At the r2SCAN+rVV10 level, CuPt-ordered InGaAs2 (R3m) shows a rigidity modulus of 35.5 GPa, a modulus of elasticity of 90.2 GPa, a Poisson's ratio ν of 0.27, a volumetric mass density of 5.49 g/cm3, a bulk modulus of elasticity of 65.4 GPa and a universal elastic anisotropy index of 0.54. At the r2SCAN+rVV10 level, rhombohedral Sn<sub>4</sub>Sb<sub>2</sub>P (R-3m) shows a rigidity modulus of 34.6 GPa, a modulus of elasticity of 84.7 GPa, a Poisson's ratio ν of 0.22, a volumetric mass density of 6.58 g/cm3, a bulk modulus of elasticity of 50.5 GPa and a universal elastic anisotropy index of 0.68. At the r2SCAN meta-GGA level, hexagonal Hf<sub>4</sub>AuSnN<sub>2</sub> (P-6m2) shows a rigidity modulus of 89.2 GPa, a modulus of elasticity of 229 GPa, a Poisson's ratio ν of 0.28, a volumetric mass density of 13.5 g/cm3, a bulk modulus of elasticity of 176 GPa and a universal elastic anisotropy index of 0.06. According to r2SCAN meta-GGA, tetragonal NdPt<sub>3</sub>B (P4mm) has a rigidity modulus of 66.1 GPa, a modulus of elasticity of 177 GPa, a Poisson's ratio ν of 0.34, a volumetric mass density of 15 g/cm3, a bulk modulus of elasticity of 186 GPa and a universal elastic anisotropy index of 0.44.